{"formula": "Al6MoWCo4", "sg": "I4/mmm", "xc": "PET-OMat-S (machine-learned potential)", "conventional cell volume [Å³]": 308.3, "number of formula units Z": 2, "volume per atom [Å³]": 12.84}
{"formula": "FeCoS₂ (iron cobalt sulfide)", "sg": "P-4m2", "xc": "r2SCAN+rVV10", "conventional cell volume [Å³]": 62.15, "number of atoms in the cell": 4}
{"formula": "BBeBiO₆Si", "sg": "Pca2₁", "xc": "DFT-r2SCAN", "conventional cell volume (Z = 4) [Å³]": 419.2, "volume per atom [Å³]": 10.48}
{"formula": "thallium(I) orthoborate", "sg": "P6₃/m", "xc": "r2SCAN+rVV10", "conventional cell volume [Å³]": 270.2, "number of atoms in the cell": 14}
{"formula": "CaPtAgGe₂ (calcium platinum silver germanide)", "sg": "I-4m2", "xc": "DFT-PBEsol", "conventional cell volume [Å³]": 191.8, "number of atoms in the cell": 10}
{"formula": "diamond cubic silicon", "xc": "DFT (LDA)", "conventional cell volume (8 atoms) [Å³]": 158.0}
{"formula": "intermetallic SrHfPtAu₂", "sg": "P2₁/m", "xc": "DFT-r2SCAN", "conventional cell volume [Å³]": 1762, "number of formula units Z": 16, "volume per atom [Å³]": 22.02}
{"formula": "TlNiSbS3", "sg": "P21/m", "xc": "r2SCAN+rVV10", "conventional cell volume (Z = 2) [Å³]": 299.8, "volume per atom [Å³]": 24.98}
{"formula": "Ba2CaWO6", "sg": "R-3", "xc": "DFT-r2SCAN", "conventional cell volume (hexagonal axes, 30 atoms) [Å³]": 445.2}
{"formula": "intermetallic LaMgGa₂Al", "sg": "I-4m2", "xc": "DFT-r2SCAN", "conventional cell volume (10 atoms) [Å³]": 213.8}
{"formula": "In4GaScAs6", "sg": "Pmm2", "xc": "DFT-PBEsol", "conventional cell volume [Å³]": 326.6, "number of formula units Z": 1}
{"formula": "sodium antimonate", "sg": "C2/m", "xc": "optB86b-vdW", "conventional cell volume (Z = 4) [Å³]": 277.4}